| Formula | Space group | Method | Result |
|---|---|---|---|
| PbSi7 | Cm | r²SCAN | lowest zone-centre optic mode frequency (negative when imaginary) 55.89 cm-1 |
| Al5P2As3 | I-4m2 | r²SCAN+D4 | lowest zone-centre optic mode frequency (negative when imaginary) 81.72 cm-1; average electronic part of the relative permittivity 7.821; orientationally averaged refractive index in the long-wavelength limit 2.797 |
| ZnSm2Y | P4mm | PET-OMat-S (machine-learned potential) | lowest zone-centre optic mode frequency (negative when imaginary) 72.73 cm-1 |
| D022 NbPd3 | I4/mmm | PET-MAD-S 1.6 (machine-learned potential) | lowest zone-centre optic mode frequency (negative when imaginary) 144.9 cm-1 |